Calculated properties

formula & space group & functional & remark & result \\
\hline
Ga2 Ge2 Te5 & Cm & optB88-vdW & - & unit cell volume 535.7 Å³; number of atoms in the cell 18; volume per atom 29.76 Å³ \\
Al1 As1 In1 P1 & P3m1 & PET-OMAD-S (machine-learned potential) & - & unit cell volume 96.46 Å³; number of formula units Z 1 \\
Cu2 Sn1 & P$\bar{3}$m1 & PBEsol & - & unit cell volume 91.92 Å³; number of formula units Z 2 \\
K1 Sb4 Te2 Th2 & I4/mmm & r2SCAN+rVV10 & - & unit cell volume (18 atoms) 580.3 Å³ \\
NbCo2Zn & Fm-3m & r²SCAN & - & unit cell volume 207.8 Å³; number of formula units Z 4 \\
Al1 Ca2 O6 Ta1 & Fm$\bar{3}$m & r2SCAN+D3(BJ) & - & unit cell volume (Z = 4) 447.0 Å³ \\
Al1 Cu1 F4 & Cmmm & LDA & - & unit cell volume (12 atoms) 131.8 Å³ \\
Cd1 Li1 Na1 O2 & C2/m & MACE-MPA-0+D3(BJ) (machine-learned potential) & - & unit cell volume (20 atoms) 260.4 Å³; volume per atom 13.02 Å³ \\
Na3P4 & R-3c & r²SCAN & - & unit cell volume (hexagonal axes) 1966 Å³; number of formula units Z 12; volume per atom 23.40 Å³ \\
Rh1 Ti1 & Cmcm & PBEsol & - & unit cell volume (Z = 8) 230.8 Å³ \\
Fe2 Gd1 Si2 & I4/mmm & PET-OMat-S (machine-learned potential) & - & unit cell volume (Z = 2) 152.0 Å³; volume per atom 15.20 Å³ \\
C1 Hf2 Zr1 & C2/m & HSE06 & - & unit cell volume 149.0 Å³; number of formula units Z 2 \\
Sr3RuCoO7 & I4mm & PBE+U & - & unit cell volume (24 atoms) 324.0 Å³ \\
Ba1 H4 Sb4 Sr3 & P1 & PET-OMat-S (machine-learned potential) & - & unit cell volume 321.9 Å³; number of formula units Z 1 \\
AlB3As4 & Pmm2 & GFN1-xTB (tight binding) & doubtful: it relaxed to a cell whose proportions differ from the given one's by over 8% & unit cell volume (8 atoms) 141.5 Å³; volume per atom 17.68 Å³ \\
C2 Ta1 V1 & R$\bar{3}$m & PBE & - & unit cell volume (hexagonal axes, 12 atoms) 121.9 Å³ \\